Ni2GeSi (Pmn21, No. 31) | PBE | volume of the conventional unit cell (8 atoms) 103.8 Å³
La2Cu2Ag (Immm, No. 71) | PBEsol | unit cell volume 214.7 Å³ | number of formula units Z 2 | volume per atom 21.47 Å³
ZrRhBi (F-43m) | r²SCAN+rVV10 | unit cell volume 260.2 Å³ | number of formula units Z 4
Y2InAlO6 (R3) | SevenNet-0 (machine-learned potential) | cell volume V (hexagonal axes) 374.5 Å³ | number of formula units Z 3 | volume per atom 12.48 Å³